Calculated properties

DFT-PBEsol gives cubic zirconium oxide [Fm-3m, no. 225] a cell volume V (Z = 4) of 130.9 Å³ and a volume per atom of 10.91 Å³.
DFT-PBEsol gives Sc2TeS [R3m, no. 160] a cell volume V (hexagonal axes) of 243.9 Å³ and a number of atoms in the cell of 12.
r2SCAN+rVV10 predicts that L11 CuNi has a cell volume V (hexagonal axes) of 64.53 Å³ and a number of atoms in the cell of 6.
DFT-r2SCAN gives Y4ZnPdAu2Al8 [Cm, no. 8] a cell volume V (32 atoms) of 610.8 Å³ and a volume per atom of 19.09 Å³.
HSEsol predicts that Cs2CuSbBr6 [R3m, no. 160] has a cell volume V (hexagonal axes) of 1062 Å³ and a number of atoms in the cell of 30.
DFT-PBE predicts that B3 aluminium phosphide has a cell volume V (Z = 4) of 167.1 Å³.
DFT-r2SCAN gives β-sodium trioxovanadate(V) a cell volume V of 274.0 Å³, a number of formula units Z of 4 and a volume per atom of 13.70 Å³.
DFT-PBEsol predicts that wurtzite GaP [P63mc] has a cell volume V of 80.44 Å³ and a number of atoms in the cell of 4.
r2SCAN+U predicts that AgVF6 [P42/mcm, no. 132] has a cell volume V of 209.9 Å³ and a number of formula units Z of 2.
DFT-r2SCAN gives HfZrTi2P2 [Pmc21] a cell volume V of 195.4 Å³ and a number of atoms in the cell of 12.
DFT-r2SCAN gives cubic perovskite SrFeO3 [Pm-3m] a cell volume V (Z = 1) of 56.15 Å³ and a volume per atom of 11.23 Å³.
DFT-PBE predicts that hexagonal tungsten bronze NaW3O9 [P6/mmm, no. 191] has a cell volume V of 185.0 Å³ and a number of atoms in the cell of 13.
DFT-r2SCAN gives LaNi2Ga5 [Immm, no. 71] a cell volume V of 269.0 Å³ and a number of formula units Z of 2.
DFT-PBE gives InGaSbAs [P3m1] a cell volume V of 120.2 Å³ and a number of atoms in the cell of 4.
DFT-r2SCAN predicts that Ho3Ni6Al2 [Im-3m, no. 229] has a cell volume V of 686.8 Å³ and a number of atoms in the cell of 44.
DFT-PBEsol gives Tl3NbS2Se2 [Fmm2, no. 42] a cell volume V (32 atoms) of 908.1 Å³ and a volume per atom of 28.38 Å³.
DFT-PBEsol predicts that Cd2ZnHg3S3Se3 [Cm] has a cell volume V (24 atoms) of 618.7 Å³.
DFT-PBE predicts that ZrSnO4 [P-4m2, no. 115] has a cell volume V (Z = 1) of 70.94 Å³.
PET-OMat-S (machine-learned potential) gives Co3Cu2AgSn2 [Pmm2, no. 25] a cell volume V (Z = 1) of 115.1 Å³ and a volume per atom of 14.39 Å³.
r2SCAN+rVV10 predicts that HgAt [I4/mmm, no. 139] has a cell volume V of 295.0 Å³, a number of formula units Z of 4 and a volume per atom of 36.87 Å³.
r2SCAN+rVV10 gives gold (Au) [Pm-3n, no. 223] a cell volume V (8 atoms) of 142.7 Å³.
EAM (force field) predicts that TaTiCo2 [P4/mmm] has a cell volume V of 56.53 Å³ and a number of formula units Z of 1.
DFT-r2SCAN predicts that Ba2MgNb4O9 [P4/mmm, no. 123] has a cell volume V of 219.4 Å³ and a number of atoms in the cell of 16.
r2SCAN+D3(BJ)-ATM predicts that gallium sesquisulfide (Ga2S3) [Cmc21, no. 36] has a cell volume V (20 atoms) of 402.2 Å³.